Computed values

Calculations on Rh2RuGe2 [P-3m1, No. 164] with r2SCAN yield a volume of the unit cell of 74.90 Å³, a number of atoms in the cell of 5 and a volume per atom of 14.98 Å³.
Calculations on Ba4Mg2PdAuSn4 [Imm2] with PET-OMat-S (machine-learned potential) yield a volume of the unit cell (Z = 2) of 811.9 Å³.
Calculations on Pb2Lu [I4/mmm, No. 139] with r²SCAN+rVV10+SOC yield a volume of the unit cell (Z = 2) of 163.1 Å³ and a volume per atom of 27.19 Å³.
Calculations on MgHfB2O6 [R-3, No. 148] with r²SCANh yield a volume of the unit cell (hexagonal axes, Z = 3) of 292.2 Å³.
Calculations on cubic Al3Pu with HSE06 yield a volume of the unit cell (Z = 1) of 77.75 Å³.
With r2SCAN, we obtain for BiLiK2 [Cmcm, No. 63] a volume of the unit cell (16 atoms) of 597.5 Å³.
With PBE, we obtain for MoTa [Cmmm, No. 65] a volume of the unit cell (4 atoms) of 67.59 Å³.
With HSE06, we obtain for Al3N2Sb [P3m1, No. 156] a volume of the unit cell of 182.9 Å³, a number of formula units Z of 2 and a volume per atom of 15.24 Å³.
With HSE06, we obtain for FeScF6 [R-3] (remark: doubtful) a volume of the unit cell (hexagonal axes, 24 atoms) of 368.9 Å³ and a volume per atom of 15.37 Å³.
With r2SCAN, we obtain for Ir2Sn3Te3 [R-3, No. 148] a volume of the unit cell (hexagonal axes) of 1254 Å³, a number of atoms in the cell of 48 and a volume per atom of 26.13 Å³.
With r²SCAN+U, we obtain for VSb3(PO4)6 [R3] a volume of the unit cell (hexagonal axes, Z = 3) of 1336 Å³.
With PBEsol, we obtain for Rb2GeSe3 [C2/m, No. 12] a volume of the unit cell (24 atoms) of 813.3 Å³.
With PBEsol, we obtain for CdZnNaKSbP [P3m1, No. 156] a volume of the unit cell of 156.5 Å³ and a number of formula units Z of 1.
With r2SCAN, we obtain for Al5Ag [P-3m1, No. 164] a volume of the unit cell (6 atoms) of 97.03 Å³.
With PET-OMAD-S+D3(BJ) (machine-learned potential), we obtain for Au2GaAlSe4 [I-42m] a volume of the unit cell of 374.1 Å³, a number of formula units Z of 2 and a volume per atom of 23.38 Å³.
Calculations on Sb2AlAs3 [I-4m2, No. 119] with MS2 yield a volume of the unit cell (12 atoms) of 332.5 Å³.
Calculations on Sc2MgN [R-3m, No. 166] with r2SCAN yield a volume of the unit cell (hexagonal axes, 12 atoms) of 212.2 Å³ and a volume per atom of 17.68 Å³.
Calculations on Fe2LiBr8 [P-1, No. 2] with r²SCAN+U+rVV10 yield a volume of the unit cell of 332.4 Å³ and a number of atoms in the cell of 11.
Calculations on ZrPtNi3Pd [R3m] with PBEsol yield a volume of the unit cell (hexagonal axes) of 240.5 Å³ and a number of formula units Z of 3.
With HSE06, we obtain for Sr2TmTaO6 [P21/c] a volume of the unit cell (20 atoms) of 275.8 Å³.
Calculations on AuCa2P [R3m, No. 160] with PBEsol yield a volume of the unit cell (hexagonal axes) of 311.2 Å³ and a number of atoms in the cell of 12.
Calculations on Al2ScCNO [R-3m, No. 166] with HSE06 yield a volume of the unit cell (hexagonal axes, 36 atoms) of 398.6 Å³.
Calculations on YSc2GaN4 [Pmmm] with HSE06 yield a volume of the unit cell of 93.41 Å³ and a number of atoms in the cell of 8.
Calculations on In2LiKS4 [I-42m, No. 121] with r²SCAN+rVV10 yield a volume of the unit cell of 425.0 Å³ and a number of formula units Z of 2.